When In₂Cd (space group Fm3̄m, cubic) is calculated with r2SCAN, the cell volume is 322.8 Å³ and the number of formula units Z is 4.
When Pd₅MnLi₄ (space group P4/mmm, tetragonal) is calculated with HSE06 (remark: not the ground state), the cell volume is 136.8 Å³ and the number of formula units Z is 1.
When wurtzite ZnSe (space group P6₃mc, hexagonal) is calculated with r2SCAN+D4, the cell volume is 89.99 Å³, the number of formula units Z is 2 and the volume per atom is 22.50 Å³.
When Y₃Rh₉Si₂Bi₃ (space group P6̄2m, hexagonal) is calculated with r2SCAN, the cell volume (17 atoms) is 301.1 Å³.
When Mn₂SbF (space group P4/mmm, tetragonal) is calculated with r2SCAN+rVV10, the cell volume is 72.64 Å³ and the number of formula units Z is 1.
When TiV3C4 (space group Pm-3m) is calculated with r2SCAN, the cell volume (8 atoms) is 73.44 Å³ and the volume per atom is 9.180 Å³.
We ran HISS on CuYIn (space group P63/mmc) and found that its cell volume (Z = 2) is 130.9 Å³.
We ran r2SCAN on In₄NSbAs₂ (space group Pmm2, orthorhombic) and found that its cell volume is 207.7 Å³, its number of atoms in the cell is 8 and its volume per atom is 25.97 Å³.
We ran PBEsol on half-Heusler MgCuSb (space group F-43m) and found that its cell volume (Z = 4) is 233.9 Å³.
When CdTi4P4S (space group I4/mmm) is calculated with MACE-MPA-0 (machine-learned potential), the cell volume is 385.6 Å³ and the number of atoms in the cell is 20.
When PbSn₇S₂Se₂Te₄ (space group P1, triclinic) is calculated with r2SCAN, the cell volume (16 atoms) is 477.8 Å³ and the volume per atom is 29.86 Å³.
We ran r2SCAN+rVV10 on Cu₆Li₆Na (space group Immm, orthorhombic) and found that its cell volume (Z = 2) is 374.9 Å³ and its volume per atom is 14.42 Å³.
We ran PBE+U on Ba3Fe2TeO9 (space group P63mc) and found that its cell volume (Z = 2) is 423.9 Å³ and its volume per atom is 14.13 Å³.
When SnGe (space group F4̄3m, cubic) is calculated with LAK, the cell volume is 245.4 Å³, the number of formula units Z is 4 and the volume per atom is 30.67 Å³.
When Pt₃Se₄Te₂ (space group P3m1, trigonal) is calculated with r2SCAN+D3(BJ), the cell volume (9 atoms) is 197.1 Å³.
We ran PET-MAD-S 1.6+D3(BJ) (machine-learned potential) on Cd₂ZnMgSTe₃ (space group Pm, monoclinic) and found that its cell volume is 238.1 Å³ and its number of atoms in the cell is 8.